First-principles data

| compound | symmetry | functional | result |
|---|---|---|---|
| Al4B4P5As3 | P3m1 | GGA-PBE | cell volume (16 atoms) 271.3 Å³ |
| SnCeOS2 | P4/nmm | r²SCAN | cell volume 206.3 Å³; number of atoms in the cell 10; volume per atom 20.63 Å³ |
| CuIn | P63/mmc | PET-OMAD-S (machine-learned potential) | cell volume 73.18 Å³; number of formula units Z 2 |
| Sn2BaSb2 | R-3m | r²SCAN+rVV10 | cell volume (hexagonal axes, Z = 3) 509.3 Å³; volume per atom 33.95 Å³ |
| FeTeCl7 | P1 | rev-vdW-DF2 | cell volume 499.0 Å³; number of atoms in the cell 18; volume per atom 27.72 Å³ |
| Pb4Se3Te | R3m | r²SCAN | cell volume (hexagonal axes) 957.2 Å³; number of formula units Z 3 |
| ZrSe2 | P42/nmc | GGA-PBEsol | cell volume 139.4 Å³; number of formula units Z 2 |
| Ga2In4P3Sb2As | Cm | MACE-MPA-0 (machine-learned potential) | cell volume 669.3 Å³; number of atoms in the cell 24 |
| cubic GaMo4S8 | - | GGA-PBEsol | cell volume 902.9 Å³; number of atoms in the cell 52 |
| CsTl4I5 | Cmmm | r²SCAN+rVV10 | cell volume (20 atoms) 806.0 Å³; volume per atom 40.30 Å³ |
| Cd4Ni3 | I4/mmm | PET-OMat-S (machine-learned potential) | cell volume (Z = 2) 226.0 Å³ |
| CdMgCl2 | C2/m | rVV10 | cell volume 210.6 Å³; number of formula units Z 2 |
| Al2CaS4 | R-3m | r²SCAN+D3(BJ) | cell volume (hexagonal axes) 462.8 Å³; number of formula units Z 3 |
| PtPd2 | Cmcm | WC | cell volume 176.7 Å³; number of formula units Z 4; volume per atom 14.73 Å³ |
| AlB3PNAs2 | Cm | r²SCAN | cell volume 204.7 Å³; number of atoms in the cell 16; volume per atom 12.79 Å³ |
| GeO2 | C2 | GGA-PBE | cell volume 482.7 Å³; number of formula units Z 8 |